{"formula": "Sc4TiN5", "sg": "No. 139", "xc": "r2SCAN", "Fermi-level density of states [per eV per atom]": 0.15}
{"formula": "Ca2Cu17", "sg": "No. 166", "xc": "r2SCAN", "Fermi-level density of states [per eV per atom]": 0.31}
{"formula": "SrMg3Ag2", "sg": "No. 191", "xc": "r2SCAN", "Fermi-level density of states [per eV per atom]": 0.44}
{"formula": "HfV6Ga6", "sg": "No. 71", "xc": "r2SCAN", "Fermi-level density of states [per eV per atom]": 0.55}